Simulation summary

According to r2SCAN and r2SCAN+rVV10, the gallium telluride Ga2Te3 in Cc has an εs of 13.2. According to r2SCAN, the silver hafnium sulfide Ag2HfS3 in Cmce has an εs of 20.9. According to PBEsol, SiC2N4 in Pn-3m (pressurized to 3 GPa) has an εs of 4.7. At the PBEsol level, Sc2InGa2N5 in C2/m shows an εs of 73.1. At the PBEsol level, the yttrium indium aluminum nitride Y4InAl2N7 in R3m shows an εs of 40.3. According to r2SCAN, the beryllium carbide Be2C in Fm-3m has an εs of 14.5. In experiments on Li2O (Fm-3m), the static permittivity is 6 (at 7-15 GHz, before irradiation, microwave cavity perturbation). At the r2SCAN level, anticotunnite Li2O shows an εs of 13.1.